First-principles data

Compound; Space group; Functional; Result
Fr2BeTe2; Ibam; r²SCAN+rVV10; VB1–VB2 splitting 0.04 eV
ScInN2; #31; DFT (PBEsol); electron effective mass 0.34 m₀